DFT results

1. CuSnO2 (space group P4mm): DFT-LDA unit-cell volume 54.36 Å³, number of atoms in the cell 4
2. UN (uranium nitride) (space group Fm-3m): MACE-MPA-0 (a learned potential that was trained on PBE), at its own relaxed structure and not DFT's cell volume 115.4 Å³, number of atoms in the cell 8
3. IrRhGe4 (space group I4_1/amd): r²SCAN+SOC cell volume (Z = 4) 411.0 Å³, volume per atom 17.13 Å³
4. Zr4Co7Ge6 (space group Im-3m): DFT (PBE) unit cell volume 489.5 Å³, number of atoms in the cell 34
5. C14H10FNOS (space group P-1): r²SCAN+rVV10 cell volume 548.2 Å³, number of atoms in the cell 56, volume per atom 9.790 Å³
6. NbCuAl (space group Imma): HSE06 hybrid DFT volume of the conventional unit cell 174.7 Å³, number of formula units Z 4
7. Rb3ClBr2 (space group Immm): r2SCAN meta-GGA unit cell volume 476.7 Å³, number of atoms in the cell 12
8. RbYS2 (space group R-3m): PET-MAD-S 1.6 (machine-learned potential) unit-cell volume (hexagonal axes, Z = 3) 329.3 Å³, volume per atom 27.44 Å³
9. MnS2 (manganese disulfide) (space group Pa-3): SevenNet-0 (machine-learned potential) cell volume V 168.4 Å³, number of formula units Z 4
10. VAu (space group P4/mmm): DFT-LDA (remark: not the ground state; doubtful) volume of the conventional unit cell 29.07 Å³, number of formula units Z 1
11. Ru2TiSn (space group I4/mmm): r²SCAN+rVV10 unit cell volume (16 atoms) 242.7 Å³, volume per atom 15.17 Å³
12. chalcopyrite copper aluminum ditelluride: DFT (PBEsol) unit cell volume (16 atoms) 429.8 Å³